{"formula": "Me2N–GeMe3 precursor at a temperature of 130 °C", "xc": "PBE-D3", "transition-state (TS) energy for the reaction on oxide [eV]": 0.00, "reaction energy on the oxide surface [eV]": -0.55, "log₁₀ S (selectivity for oxide)": 9.36, "log10 of the fractional coverage θ on the less reactive surface": -8.87}